| Formula | Space group | Case | Functional | Remark | Result | experimental value |
|---|---|---|---|---|---|---|
| Cu3(AsO4)2 | P-1 | - | r2SCAN+rVV10 | - | formation energy -1.12 eV/atom | Cu3(AsO4)2 (P21/c): formation enthalpy -1522.6 kJ/mol, or -1.2139 eV/atom (298 K) |
| RbTmS2 | R-3m | at 600 K | r2SCAN+rVV10 | - | median free path (heat carriers) 13 nm; median speed (heat carriers) 2.0 km/s; median lifetime (heat carriers) 6.3 ps | - |
| melt-quenched amorphous Hf0.65Al0.35O0.73N0.73 | - | - | r2SCAN+rVV10 | a learned potential made the glass | electronic dielectric constant 5.33; static dielectric constant 20.7 | - |
| NiAs-type PtBi | P6_3/mmc | - | r2SCAN meta-GGA | - | states at the Fermi level per eV per atom of its element (Pt 5d) 0.32; states at the Fermi level per eV per atom of its element (Bi 6s) 0.050; states at the Fermi level per eV per atom of its element (Bi 6p) 0.45 | - |
| SiTe | Cm | conduction electrons | HSE06 with spin–orbit coupling | - | highest power factor over relaxation time (with a coefficient of at least 100 microvolt per K, 300 K) 15 ×10¹⁰ W/(m K² s) | - |
| CoB | Pnma | +1.6% biaxial strain in the (001) plane | MACE-MPA-0 (machine-learned potential) | - | lowest optical phonon at the zone centre (negative if imaginary) 159.2 cm⁻¹ | - |
| Heusler Ni2NbSn | - | - | r2SCAN+rVV10 | - | magnetic moment 0.00 μB/atom | - |
| KBa2IrO4 | I4/mmm | - | HSE06 hybrid DFT | - | computed least direct gap 2.02 eV | - |
| AgZnMn4Se8 | F-43m | - | r2SCAN meta-GGA | - | elongation of the equilibrium shape 1; flatness of the equilibrium shape 1; mean surface energy of the equilibrium shape 0.44 J/m²; formation energy of a 5 nm particle -0.608 eV per atom; sphericity of the equilibrium shape 0.95 | - |
| BaSr3ZnAu | Pmm2 | - | DFT (PBEsol) | doubtful: the cell and its end members may not have kept one structure | energy of mixing from Sr4ZnAu and Ba4ZnAu in the P4/mmm structure -0.571 meV/atom | - |
| Co6Ga5Ge | Cmmm | spins ferromagnetic | OFR2 | - | computed band gap 0.00 eV | - |
| Co3Ni6Pt | P21/m | - | r2SCAN meta-GGA | - | magnetisation 1.13 T; spin polarisation at Fermi level -74 % | - |
| monoclinic Te2O5 (100) with an α-BaCu2S2 (001) overlayer | - | - | r2SCAN+rVV10 | - | work of separation 1.54 J/m²; shortest distance across 1.64 Å; interface dipole -4.72 eV | - |
| AgCu4(AsO4)3 | C2/c | at 300 K | r2SCAN meta-GGA | - | frequency below which heat is carried in 100 nm grains (50%) 51 cm-1; frequency below which heat is carried in 100 nm grains (90%) 244 cm-1 | - |
| Zn4Te3Se | P-43m | - | r2SCAN+rVV10 | - | field gradient Vzz (Se) 0.00 ×10²¹ V/m² | - |
| Am2O2Cl | P-3m1 | - | r2SCAN meta-GGA | - | magnetisation 1.56 T; spin polarisation at Fermi level 100 % | - |